Cu3Ag [P4/nmm] was studied in r²SCAN, where its spectral reflectance R(λ) at 450 nm equals 64 %, its spectral reflectance R(λ) at 550 nm equals 70 %, its spectral reflectance R(λ) at 633 nm equals 78 % and its spectral reflectance R(λ) at 650 nm equals 80 %.

CsSmCdSe₃ [No. 63] was studied in r2SCAN+rVV10, where its cesium electric field gradient (Vzz) equals 4.37 ×10²¹ V/m², its ηQ(Cs) equals 0.19, its Cs quadrupolar coupling magnitude equals 0.363 MHz, its highest pure quadrupole resonance frequency of cesium equals 0.077 MHz, its cadmium electric field gradient (Vzz) equals -7.21 ×10²¹ V/m² and its ηQ(Cd) equals 0.06.